formula	symmetry	theory	result
thorium pyrophosphate	P1̄, no. 2	HSEsol	volume of the unit cell (80 atoms) 1380 Å³
Zr7W2Ge2C8	P63/mmc	LDA	volume of the unit cell 493.6 Å³; number of atoms in the cell 38; volume per atom 12.99 Å³
HfWTi2Si4	Pmm2	HSE06	volume of the unit cell 123.0 Å³; number of atoms in the cell 8
SnTi₂Se₆	P3̄1m, no. 162	r2SCAN+D3(BJ)	volume of the unit cell (9 atoms) 211.0 Å³
RhAsS	Pca2₁, no. 29	r2SCAN	volume of the unit cell 196.0 Å³; number of formula units Z 4
ReMnB₄	P6̄m2, no. 187	r2SCAN	volume of the unit cell 50.82 Å³; number of formula units Z 1; volume per atom 8.470 Å³
Cd₃Hg₂Te₅	Imm2, no. 44	PBEsol	volume of the unit cell 685.9 Å³; number of atoms in the cell 20; volume per atom 34.30 Å³
TiTa2Nb3N6	P3m1	r2SCAN	volume of the unit cell 127.8 Å³; number of formula units Z 1